Computed values

interface between HfSi₂ and Si (111), with interfacial Te by r2SCAN with HSE06 band edges (remark: this method failed its lab check) => n-type Schottky barrier 0.33 eV, p-type Schottky barrier 0.79 eV
rhombohedral Ba₂SrB₂O₆ (R-3m) by LDA => cell volume per atom 14 Å^3/atom